Simulation summary

The Vac_O^0 defect in ilmenite-type VCuO3 in R-3, #148 (at the O-rich extreme) was studied in r²SCAN, where its unrelaxed defect formation energy equals 4.55 eV and its total moment difference (final − initial) equals 2 μ_B. Within r²SCAN, the V_Rh^0 defect in In8RhLa2 in P4/mmm, #123 (at the Rh-rich extreme) is found to have an unrelaxed defect formation energy of 2.24 eV and a total moment difference (final − initial) of 0.0 μ_B.